Calculated properties

| Compound | Symmetry | System | Functional | Remark | Result |
|---|---|---|---|---|---|
| orthorhombic Sb2Se3 | Pnma | - | r2SCAN+SOC | The undoped crystal's own electrons and holes change the coefficient by 10 μV/K or more up to 10¹⁸ per cm³ at 900 K, and the second set's often at heavier doping and lower temperature too. Those values hang on the gap, and on giving electrons and holes the same relaxation time. r2SCAN usually makes a gap too narrow. HSE06 gives these bands a gap of 1.31 eV | σ/τ at zero doping and T = 600 K 0.00056 ×10¹⁸ per Ω m s; σ/τ at zero doping and T = 900 K 0.026 ×10¹⁸ per Ω m s |
| C$_{16}$H$_{20}$CuMo$_6$N$_6$O$_{22}$ | P-1, triclinic | - | r2SCAN+rVV10 | - | B$_0$ 32 GPa |
| Hf$_7$TaC$_8$ | Fm-3m, cubic | - | DFT-r2SCAN | - | shear modulus μ 209 GPa; elastic modulus 493 GPa |
| NCl | P-1, triclinic | - | DFT-HSE06 | - | calculated VBM–CBM gap 4.40 eV |
| Bi$_3$SbO$_7$ | P-1, triclinic | - | HSE06 with spin-orbit coupling where it matters, averaged at 300 K, over all directions | - | ⟨m$_h$*⟩ (HSE06) 3.09 m₀ |
| SrPdGe$_3$ | I4mm, tetragonal | - | DFT-r2SCAN | - | stiffness coefficient c$_{11}$ 109 GPa; stiffness coefficient c$_{12}$ 63.7 GPa; stiffness coefficient c$_{13}$ 63.9 GPa; stiffness coefficient c$_{33}$ 120 GPa; stiffness coefficient c$_{44}$ 38.2 GPa; stiffness coefficient c$_{66}$ 32.4 GPa |
| V3PdCu | I4mm | - | DFT-r2SCAN | - | DOS near E$_F$ (about ±0.2 eV) 0.829 states/eV per atom |
| ZnAs$_2$(001) surface | P2$_1$/c, monoclinic | slab thickness = 11.7 Å | DFT-PBEsol | - | conduction band minimum below the vacuum level 4.73 eV |